compound, space group, system, method, result, measured
(100) Ba₂MgSeO₆ surface, Fm3̄m, "MgSeO₄ termination above O, from the bulk band edges", HSE, valence band maximum below the vacuum level 7.44 eV, -
BaZrNb2O8, P-3m1, -, r²SCAN, zz component of the Ba electric-field-gradient tensor in its principal axis system -18.5 ×10²¹ V/m²; EFG asymmetry (Ba) 0.00; modulus of the barium nuclear quadrupole coupling e²Qq/h 106 MHz; position of the highest-frequency peak in the barium NQR spectrum 52.8 MHz; zz component of the Zr electric-field-gradient tensor in its principal axis system -7.22 ×10²¹ V/m²; EFG asymmetry (Zr) 0.00, -
AcReH₉, P6₃/mmc, -, r²SCAN, "ε″ (interband, 3 eV) 2.1; ε″ (interband, 5 eV) 1.8", -
Cs₂NpBr₈, C2/m, -, r2SCAN+rVV10, μ_0M_s 0.073 T, -
LaIrSi₂, R3̄m, -, r²SCAN, calculated band gap including spin-orbit coupling 0.00 eV, "LaIrSi2 (oC16 (CeNiSi2 type), Cmcm): band gap 0 eV (a metal, no gap)"
AgAu₄Zn₂, I4/mmm, -, r²SCAN, D(EF) 0.30 per eV per atom, -
Y₃AlN₂, P6₃/mmc, -, r²SCAN, average net Bader charge per Y atom 1.76 e; average net Bader charge per Al atom -1.26 e; average net Bader charge per N atom -2.00 e, -
Tl₅Mn₃Cl₁₂, P6̄2m, -, r2SCAN+U+rVV10, calculated band gap including spin-orbit coupling 0.00 eV, -
Ag₂ZrS₃, C2/m, -, r²SCAN, ∂Eg/∂p -69.1 meV/GPa; calculated volume deformation potential of the band gap aV 1.74 eV; calculated rate of change of the minimum vertical gap with the natural logarithm of volume 1.28 eV; K 25.2 GPa, -
MgAu₂Bi, P4/mmm, -, DFT-LDA, calculated band gap Eg 0.00 eV, -
K₄NpPu₃O₈, R3̄m, -, r2SCAN shifted to the HSE06 gap, "calculated blueshift of the absorption onset from the bandgap 0.05 eV; energy at which direct absorption first reaches 10 per micrometre 2.45 eV; coefficient of direct absorption for 589 nm light 4.7 per μm; ideal solar cell efficiency η (thickness L = 0.5 μm, direct absorption) 22.1 %", -
rubidium metatitanate, Cmce, -, r2SCAN shifted to the HSE06 gap, long-wavelength refractive index 1.71; ε∞ 2.93; real refractive index (589 nm) 1.74; long-wavelength Δn 0.089; birefringence Δn at 589 nm 0.095; constringence 38, -